Calculated properties

Task: estimate the PET-OMat-S (machine-learned potential) result for CuAu-ordered Ga₀.₅Al₀.₅N.
Answer: V/N 11.2 Å³ per atom

Task: estimate the TASK result for BaCCl (C2/m).
Answer: calculated E_gap 4.80 eV

Task: estimate the PBE result for GaBP2 (P-4m2) (at 3 GPa).
Answer: V/N 15.5 Å³ per atom

Experiment gives Cu2O (Pn-3m) a hole mass of 0.61 m_e.
Task: estimate the PBEsol result for cuprite (copper(I) oxide).
Answer: reciprocal of the direction-averaged inverse hole effective mass 0.345 m₀

Q: What does r2SCAN+rVV10 give for ScGa2Cl4F (P4/mmm)?
A: The E_form is -1.91 eV atom⁻¹.

Q: What does PBEsol give for ordered ScHf₀.₅Zr₀.₅N₂ (P4/mmm)?
A: The net magnetic moment μ is 0.00 Bohr magnetons per atom.

In the lab, Mo2S3 (P21/m) shows a density of 5.91 g/cm³ (monoclinic).
Q: What does r2SCAN+D4 give for Mo₂S₃ (dimolybdenum trisulfide) (P2₁/m)?
A: The mass per unit volume is 5.81 g/cc, the decomposition energy (negative if stable) is 48 meV/atom and the DOS at the Fermi level is 0.33 per eV per atom.

Q: What does r2SCAN+rVV10 give for RbAg₂NbS₄ (C2/m)?
A: The mass per unit volume is 4.22 g/cc and the E_coh per atom is 4.10 eV atom⁻¹.